[r2SCAN] Sb in place of Ge at the interface of Y3Ge5(0001) on Ge(111), 1.2×10¹⁴ per cm² (remark: the Fermi level reaches a band edge; an idealized interface; this method failed its lab check): barrier height for electrons (ΦB,n) = -0.08 eV, ΦBp = 0.44 eV
[r2SCAN+rVV10 with HSE06 band edges] PbIBr (Pnma), H interstitial: (-1/+1) charge transition level above the VBM = 1.99 eV, (-1/+1) charge transition level below the CBM = 1.27 eV
[r2SCAN with HSE06 band edges] Tb3CuSnS7 (P63), Nd dopant on a Tb site, at the chemical potential limit most favorable to the defect (remark: further charges may be stable): defect formation energy E^f for a mid-gap Fermi level = 0.01 eV
[r2SCAN] Ba3Sn5 (Cmcm): C11 = 57.3 GPa, C12 = 19.4 GPa, C13 = 17.6 GPa, C22 = 55.1 GPa, C23 = 17.6 GPa, C33 = 70.0 GPa